Simulation summary

1. tetragonal Fe$_{4}$Pd$_{4}$Pt$_{5}$ [I4/m]: PET-OMat-S (machine-learned potential) cell volume 362.9 Å³, number of atoms in the cell 26
2. trigonal Eu$_{2}$O$_{2}$(CN$_{2}$) [P$\bar{3}$m1]: r2SCAN unit-cell volume 103.2 Å³, number of formula units Z 1
3. cubic CsSnCl3 [Pm-3m]: vdW-DF-cx unit cell volume (5 atoms) 173.9 Å³
4. tetragonal V$_{3}$Nb$_{5}$ [P4/mmm]: PET-OMat-S (machine-learned potential) unit cell volume 132.4 Å³, number of atoms in the cell 8, volume per atom 16.55 Å³
5. InOCl2 [C2/m]: rev-vdW-DF2 cell volume 444.5 Å³, number of formula units Z 4
6. Ca3Th3Sb2Se6 [R3]: r2SCAN+rVV10 unit cell volume (hexagonal axes) 1112 Å³, number of atoms in the cell 42
7. Li2SiSe3 [Cc]: SevenNet-l3i5 (machine-learned potential) volume of the conventional unit cell (24 atoms) 568.2 Å³
8. tetragonal Pd$_{5}$ZnSe [P4/mmm]: MACE-MPA-0 (machine-learned potential) unit cell volume 112.8 Å³, number of formula units Z 1, volume per atom 16.11 Å³
9. cubic NaAlO$_{2}$ [Fd$\bar{3}$m]: r2SCAN conventional cell volume (32 atoms) 500.8 Å³
10. tetragonal Fe$_{12}$CoNiPt$_{2}$ [I4/mmm]: r2SCAN cell volume V 393.0 Å³, number of formula units Z 2
11. tetragonal SrY [P4/nmm]: r2SCAN cell volume 174.0 Å³, number of atoms in the cell 4
12. orthorhombic Cs$_{2}$YbBr$_{3}$Cl [Immm]: HSE06 volume of the conventional unit cell 555.4 Å³, number of formula units Z 2
13. tetragonal Mn$_{4}$Al$_{3}$ [I4/mmm]: r2SCAN volume of the conventional unit cell (14 atoms) 164.6 Å³
14. orthorhombic CoNi$_{3}$Se$_{2}$S$_{2}$ [Cmm2]: r2SCAN unit cell volume 279.7 Å³, number of atoms in the cell 16
15. Ca2RuSnO6 [I4/m]: PBEsol unit cell volume 239.9 Å³, number of formula units Z 2
16. tetragonal YScCu$_{2}$ [P4/mmm]: AM05 cell volume V (4 atoms) 72.82 Å³
17. tetragonal ordered Ir$_{3}$Sn$_{0.5}$Ge$_{0.5}$ [I$\bar{4}$2m]: PBEsol unit cell volume (16 atoms) 236.6 Å³, volume per atom 14.79 Å³
18. trigonal Pb$_{4}$Sn$_{2}$Se$_{5}$Te [P3m1]: r2SCAN unit-cell volume 356.5 Å³, number of atoms in the cell 12
19. tetragonal B$_{5}$N$_{4}$As [I$\bar{4}$m2]: r2SCAN volume of the conventional unit cell (Z = 2) 144.2 Å³
20. rhombohedral SrPb$_{3}$Br$_{8}$ [R$\bar{3}$m]: r2SCAN+rVV10 volume of the unit cell (hexagonal axes) 1274 Å³, number of formula units Z 3
21. orthorhombic HfSn$_{2}$O$_{6}$ [Pmma]: HSE06 volume of the unit cell (36 atoms) 439.9 Å³
22. delafossite PdCoO$_{2}$: r2SCAN unit cell volume (hexagonal axes, Z = 3) 122.8 Å³, volume per atom 10.23 Å³
23. anti-CdCl2-type Cs2O [R-3m]: LDA cell volume (hexagonal axes, Z = 3) 276.2 Å³, volume per atom 30.69 Å³
24. hexagonal CsY$_{3}$Al$_{4}$Te$_{2}$ [P$\bar{6}$m2]: r2SCAN unit cell volume (Z = 1) 288.6 Å³
25. rhombohedral In$_{3}$AlP$_{2}$As$_{2}$ [R3m]: PET-MAD-S 1.6 (machine-learned potential) conventional cell volume (hexagonal axes) 615.6 Å³, number of atoms in the cell 24
26. rhombohedral Hg$_{2}$STe [R3m]: PBEsol volume of the conventional unit cell (hexagonal axes) 359.7 Å³, number of formula units Z 3
27. rhombohedral Nb$_{2}$Co$_{3}$Ir [R$\bar{3}$m]: PBEsol unit cell volume (hexagonal axes) 235.6 Å³, number of atoms in the cell 18
28. orthorhombic In$_{3}$GaN$_{3}$As [Amm2]: PBEsol unit cell volume 272.7 Å³, number of formula units Z 2
29. rhombohedral RbTi(CO$_{3}$)$_{2}$ [R$\bar{3}$m]: r2SCAN+rVV10 unit cell volume (hexagonal axes) 375.6 Å³, number of atoms in the cell 30
30. monoclinic KNa$_{2}$BP$_{2}$ [C2/m]: r2SCANh unit cell volume 305.5 Å³, number of atoms in the cell 12, volume per atom 25.46 Å³
31. rhombohedral SrAgIn$_{2}$ [R3m]: WC conventional cell volume (hexagonal axes) 332.7 Å³, number of formula units Z 3
32. orthorhombic BaHfAl [Pmmn]: r2SCAN unit-cell volume (Z = 24) 2403 Å³, volume per atom 33.38 Å³